First-principles data

crystal, symmetry, functional, Eg (HSE06) [eV]
NaSr2OsO6, "P21/c, no. 14", HSE06, 1.10